{"formula": "In5AlSb6", "sg": "Pmm2, #25", "xc": "DFT (r2SCAN)", "average electron effective mass [m_e]": 0.02}
{"formula": "ZrTiPt2Si2", "sg": "P-4m2, #115", "xc": "LMBJ", "average electron effective mass [m_e]": 0.55}
{"formula": "NaLaIn2Cl6", "sg": "R3, #146", "xc": "r2SCAN+rVV10", "average electron effective mass [m_e]": 8.70}
{"formula": "Pb2SeBr2", "sg": "R-3m, #166", "xc": "SCAN+rVV10", "average electron effective mass [m_e]": 0.28}
{"formula": "spinel Ni2GeO4", "xc": "r2SCAN+U", "average electron effective mass [m_e]": 0.35}
{"formula": "corundum-type Mg4Nb2O9", "xc": "DFT (r2SCAN)", "average electron effective mass [m_e]": 1.69}
{"formula": "Cs4Pa3UO12", "sg": "Im-3m, #229", "xc": "DFT (r2SCAN)", "average electron effective mass [m_e]": 12.00}
{"formula": "beta-RbSiH3", "xc": "DFT (PBEsol)", "average electron effective mass [m_e]": 0.87}
{"formula": "As2SO2", "sg": "C2, #5", "case": "(001) plane strained biaxially by +4.5%, remaining dimensions unchanged", "xc": "DFT (LDA)", "average electron effective mass [m_e]": 0.83}
{"formula": "AuIrS2", "sg": "R-3m, #166", "xc": "DFT (r2SCAN)", "average electron effective mass [m_e]": 0.40}
{"formula": "CuInMo2O8", "sg": "C2/c, #15", "xc": "DFT (r2SCAN)", "average electron effective mass [m_e]": 1.80}
{"formula": "MgCdS2", "sg": "P-4m2", "xc": "DFT (r2SCAN)", "average electron effective mass [m_e]": 0.24}